V3Mn2Co in P-3m1 was studied in r2SCAN meta-GGA, where its calculated band gap equals 0.00 eV. Within HSE12s, SnGeSSe3 in P3m1 (+2.4% biaxial strain in (0001), no Poisson relaxation) is found to have a calculated band gap of 0.69 eV. K5OBrCl2 in Immm was studied in r2SCAN+rVV10, where its K 3p orbital occupancy per atom equals 6.0, its centre of gravity of the occupied K 3p states with respect to the top of the valence band equals -14.37 eV, its O 2p orbital occupancy per atom equals 5.4, its centre of gravity of the occupied O 2p states with respect to the top of the valence band equals -0.66 eV, its Br 4p orbital occupancy per atom equals 5.7 and its centre of gravity of the occupied Br 4p states with respect to the top of the valence band equals -3.95 eV. Within r2SCAN+rVV10, Cs2CaYbP2 in P-4m2 is found to have a calcium 3d density of states at the Fermi energy per eV per calcium atom of 0.006, an ytterbium 5d density of states at the Fermi energy per eV per ytterbium atom of 0.007, an ytterbium 4f density of states at the Fermi energy per eV per ytterbium atom of 1.97 and a phosphorus 3p density of states at the Fermi energy per eV per phosphorus atom of 0.005.